Pb3HgBr6 (P21/m)
functional: r2SCAN+rVV10
energy above the convex hull: 53 meV/atom
atomisation energy per atom: 2.79 eV/atom
theoretical density: 6.63 g/cm^3
SOC-corrected formation energy: -0.803 eV/atom

MgFeRh4Al2 (P4/mmm)
functional: r2SCAN meta-GGA
plasma frequency ωp: 4.27 eV
Fermi velocity vF (rms): 7.74 ×10⁵ m/s
product of electrical resistivity ρ and carrier mean free path λ: 22.7 ×10⁻¹⁶ Ω m²
minimum plasma frequency: 3.83 eV
max. plasma freq.: 4.47 eV
resistivity × MFP along the best axis: 20.7 ×10⁻¹⁶ Ω m²

SnFe4As12 (Im-3)
functional: r2SCAN meta-GGA
density of states at the Fermi level with spin-orbit coupling: 0.23 per eV per atom

AgCd2BO4 (I-42m)
functional: DFT (PBEsol)
formation energy: -1.28 eV/atom